First-principles data

amorphous Fe69Ni17P14 was studied in r2SCAN meta-GGA (remark: a learned potential made the glass; some cells are partly ordered), where its phonon entropy Sph (T = 300 K) equals 3.48 k_B per atom and its zero-point energy (ZPE) equals 38.5 meV per atom.